Calculations on CuZnF5 (space group P21/c) with r2SCAN yield a C46 of 14.1 GPa.

Calculations on Ni15 O28 (space group P1) with r2SCAN+U yield a C44 of 62.9 GPa, a C55 of 81.1 GPa, a C66 of 83.0 GPa, a C14 of -7.6 GPa, a C15 of 17.4 GPa and a C16 of -86.0 GPa.

Calculations on As1 Gd1 Te1 (space group Pnma) with r2SCAN+rVV10 yield a C44 of 47.4 GPa, a C55 of 40.8 GPa and a C66 of 71.4 GPa.

With r2SCAN, we obtain for Zn2In2Ga3 (space group C2/m) a C46 of 0.4 GPa.

With r2SCAN+U, we obtain for Ni3 O7 Zn1 (space group R-3) a C15 of 1.4 GPa.

Calculations on Rh1 Zr5 (space group Cmmm) with r2SCAN yield a C11 of 150 GPa, a C12 of 58.0 GPa, a C13 of 92.8 GPa, a C22 of 170 GPa, a C23 of 87.5 GPa and a C33 of 140 GPa.

Calculations on Y2Fe5Al5 (space group Pmmm) with r2SCAN yield a C11 of 228 GPa, a C12 of 51.2 GPa, a C13 of 45.3 GPa, a C22 of 201 GPa, a C23 of 55.3 GPa and a C33 of 184 GPa.

Calculations on Mo4 Ru1 (space group C2/m) with r2SCAN yield a C44 of 118 GPa, a C55 of 111 GPa, a C66 of 130 GPa, a C15 of -40.0 GPa, a C25 of 37.7 GPa and a C35 of -9.6 GPa.

With r2SCAN, we obtain for Cr1 V3 (space group Immm) (remark: elastically unstable) a C44 of 101 GPa, a C55 of 37.6 GPa and a C66 of -6.1 GPa.

With r2SCAN+rVV10, we obtain for Ir1 La4 Se1 Te2 (space group P2/m) a C44 of 44.5 GPa, a C55 of 24.8 GPa, a C66 of 28.8 GPa, a C15 of -0.7 GPa, a C25 of 8.2 GPa and a C35 of 0.3 GPa.

With r2SCAN+rVV10, we obtain for Bi3 Ir1 S6 (space group P2$_{1}$/m) a C11 of 67.9 GPa, a C12 of 25.2 GPa, a C13 of 21.6 GPa, a C22 of 126 GPa, a C23 of 26.9 GPa and a C33 of 53.9 GPa.

With r2SCAN, we obtain for Cu1 O8 P2 Sr2 (space group C2/m) a C44 of 15.2 GPa, a C55 of 32.5 GPa, a C66 of 23.8 GPa, a C15 of 0.1 GPa, a C25 of 6.5 GPa and a C35 of -5.7 GPa.

Calculations on BaSnS3 (space group C2/c) with r2SCAN+rVV10 (remark: elastically unstable) yield a C46 of -8.9 GPa.

With r2SCAN, we obtain for C4 Sc3 (space group P4/mnc) a C11 of 288 GPa, a C12 of 64.9 GPa, a C13 of 71.8 GPa, a C33 of 289 GPa, a C44 of 68.5 GPa and a C66 of 112 GPa.

Calculations on Bi2 Ga1 Mg3 (space group C2/m) with r2SCAN+rVV10 yield a C11 of 65.7 GPa, a C12 of 38.9 GPa, a C13 of 28.8 GPa, a C22 of 62.3 GPa, a C23 of 34.8 GPa and a C33 of 78.5 GPa.

With r2SCAN, we obtain for Be2C (space group Fm-3m) a C11 of 606 GPa, a C12 of 7.5 GPa and a C44 of 211 GPa.

With r2SCAN, we obtain for La1 Mg1 Ru1 (space group C2/m) a C44 of 29.7 GPa, a C55 of 32.3 GPa, a C66 of 30.8 GPa, a C15 of 0.8 GPa, a C25 of 1.7 GPa and a C35 of -10.5 GPa.

Calculations on La4B4Cl5 (space group C2/m) with r2SCAN yield a C44 of 18.6 GPa, a C55 of 22.5 GPa, a C66 of 8.7 GPa, a C15 of 5.2 GPa, a C25 of -7.5 GPa and a C35 of 16.1 GPa.

Calculations on Mg1 Mo6 Te6 (space group C2/m) with r2SCAN+rVV10 yield a C11 of 42.3 GPa, a C12 of 12.9 GPa, a C13 of 16.0 GPa, a C22 of 209 GPa, a C23 of 20.5 GPa and a C33 of 67.8 GPa.

With r2SCAN, we obtain for Au4 Sn2 Y1 (space group R-3m) (remark: elastically unstable) a C11 of 123 GPa, a C12 of 90.0 GPa, a C13 of 73.5 GPa, a C33 of 85.2 GPa, a C44 of -1.1 GPa and a C14 of -0.4 GPa.

Calculations on C$_{14}$H$_{12}$O$_{8}$S$_{4}$ (space group P-1) with r2SCAN+rVV10 yield a C44 of 6.2 GPa, a C55 of 10.4 GPa, a C66 of 13.6 GPa, a C14 of -2.6 GPa, a C15 of -3.2 GPa and a C16 of 12.5 GPa.

Calculations on Al5 La2 Ni4 (space group Fmmm) with r2SCAN yield a C11 of 177 GPa, a C12 of 60.9 GPa, a C13 of 80.4 GPa, a C22 of 144 GPa, a C23 of 76.7 GPa and a C33 of 149 GPa.

Calculations on Ba1 Ge12 Pt4 (space group Im-3) with r2SCAN yield a C11 of 161 GPa, a C12 of 83.0 GPa and a C44 of 10.1 GPa.

Calculations on Ag2 Ca1 S2 (space group P-3m1) with r2SCAN yield a C11 of 105 GPa, a C12 of 50.1 GPa, a C13 of 46.3 GPa, a C33 of 98.8 GPa, a C44 of 32.2 GPa and a C14 of 6.3 GPa.